r²SCAN+rVV10 with HSE06 band edges predicts that SnGeS3 [No. 14] has a p-type doping limit above the VBM of 0.25 eV and an n-type doping limit (E_CBM − E_F) of 0.92 eV.

DFT-r2SCAN gives TiPtRhZn [I-4m2] (on the lattice of TiPtNiZn) a nearest-neighbor distance averaged over all atoms of 2.652 Å and an average nearest-neighbor distance at the 12-coordinate Rh site of 2.675 Å.

r²SCAN with HSE06's shift predicts that glassy silicon titanium zinc oxide (Si0.75Ti0.19Zn0.06O1.94) (remark: a learned potential made the glass) has a calculated E_Tauc of 4.918 eV and a refractive index n at λ = 633 nm of 1.609.

MACE-MPA-0 (machine-learned potential) gives HfPt [No. 129] (remark: without LO-TO splitting) a highest optical phonon frequency at Γ of 124 1/cm.